Simulation summary

| Compound | Space group | Functional | Volume of the conventional unit cell (hexagonal axes, Z = 3) [Å³] | Volume per atom [Å³] |
|---|---|---|---|---|
| rhombohedral Ca<sub>2</sub>Pd<sub>3</sub>Cu | R-3m | r²SCAN | 327.6 | 18.20 |